Computed values

According to r2SCAN with HSE06 band edges, Li on Hg's site in HgZnS2 (space group Pmn21) (in the growth that favours it most) has a formation energy in the +1 charge state with the Fermi level at the valence band maximum of 1.22 eV, a formation energy in the 0 charge state with the Fermi level at the valence band maximum of 0.71 eV and a formation energy in the -1 charge state with the Fermi level at the valence band maximum of 0.74 eV.